DFT results

With r2SCAN, we obtain for CuAgZn6 (P4/mmm) an absorption of a small sphere in water (400 to 700 nm) of 8.7 μm²/μm³ and an absorption of a small sphere in water (700 to 1350 nm) of 3.6 μm²/μm³. With r2SCAN, we obtain for Ca2GaSi3 (Fmmm) an absorption of a small sphere in water (400 to 700 nm) of 20 μm²/μm³ and an absorption of a small sphere in water (700 to 1350 nm) of 7.5 μm²/μm³.